Calculated properties

Y₂AsTe in R3̄m by PET-MAD-S 1.6 (machine-learned potential) (remark: without LO-TO splitting) -> highest-frequency Γ mode without LO–TO splitting 209 cm-1
γ-dinickel orthosilicate, (110) in-plane biaxial strain of +1.6% by HSE06 -> magnetic moment per atom 0.6 μ_B/atom
C2/m AlNbO4(001) on P63mc ZnO(10-10) by r2SCAN+rVV10 -> interfacial work of separation 1.11 J m-2, minimum interfacial distance 1.87 Å, interface dipole potential -0.43 eV
Pd₃NiZr₄Sb₄ in Fmm2 by rev-vdW-DF2 -> cell volume per atom 22 A^3/atom
Fe7Co in R-3m by PBEsol+SOC -> average DOS within approximately ±0.2 eV of the Fermi level 0.880 states/eV per atom, largest local spin magnetic moment μ_spin 2.401 μB, maximum absolute m_orb over all atomic sites 0.073 μB
La₇Br₁₂Cl in R3̄ by r2SCAN+rVV10 -> E_f -2.0 eV atom⁻¹
MgIrGa3 in P21/m by r2SCAN -> imaginary part of the dielectric constant due to interband transitions at 0.5 eV 59, imaginary part of the dielectric constant due to interband transitions at 0.75 eV 46, imaginary part of the dielectric constant due to interband transitions at 1 eV 44, imaginary part of the dielectric constant due to interband transitions at 1.25 eV 31, imaginary part of the dielectric constant due to interband transitions at 1.5 eV 32, imaginary part of the dielectric constant due to interband transitions at 2 eV 22
GdDyS2Cl2 in Pmm2 by r2SCAN+rVV10 -> electron effective mass along b 4.8 m₀, conduction-band effective mass along a 8.1 m₀, c-axis electron effective mass 19 m₀
alpha-quartz GeO2 in P3121, F on O's site next to F on O's site by r2SCAN -> binding energy E_b for (F_O-F_O)²⁺ formed from F_O¹⁺ + F_O¹⁺ (positive if bound) -0.36 eV, binding energy E_b for (F_O-F_O)⁰ formed from F_O¹⁻ + F_O¹⁺ (positive if bound) 1.79 eV, binding energy E_b for (F_O-F_O)²⁻ formed from F_O¹⁻ + F_O¹⁻ (positive if bound) -0.38 eV
Ag5Zn6Al in Immm by r2SCAN -> Ag–Zn nearest-neighbor distance 2.73 Å, Zn–Al nearest-neighbor distance 2.75 Å
PtZn₂Li₃O₆ in C2/m by r2SCAN -> magnetic moment per atom 0.1 μ_B/atom
In₂ZnSe₃S in P1 by r2SCAN -> fixed-lattice dE_CBM/dT at 300 K -0.28 meV/K, fixed-lattice zero-point renormalisation of the conduction band edge -34 meV, CBM renormalization at 300 K without thermal expansion -99 meV